First-principles data

Ru₂Si/InGaP₂(110)
functional: r2SCAN
interface energy: 0.43 J/m²

C24H20BRb in I-42m
functional: r²SCAN and r²SCAN+rVV10
remark: signs depend on the cell's orientation
electrons' part of the Pockels coefficient (r41): -0.27 pm/V
electrons' part of the Pockels coefficient (r63): -0.27 pm/V